First-principles data

| formula | symmetry | theory | NV (300 K) [cm⁻³] | valence-band separation Ev1 − Ev2 within the VBM spin channel [eV] | separation of the valence-band edges of the two spin channels [eV] |
|---|---|---|---|---|---|
| monoclinic TlCr3Se5 | C2/m | r²SCAN | 6.5e+19 | 0.11 | 0.22 |
| Na2Am(CO3)(PO4) | P21/m | r²SCAN | 2.7e+20 | 0.00 | 1.69 |
| triclinic Eu2Mo4O15 | P-1 | r²SCAN | 8.1e+20 | 0.00 | 0.09 |
| tetragonal Li2YbVF8 | I-4 | r2SCAN+U | 7.9e+20 | 0.36 | 1.84 |
| monoclinic Zn2VO4 | C2/m | r2SCAN+U | 2.1e+20 | 0.97 | 0.79 |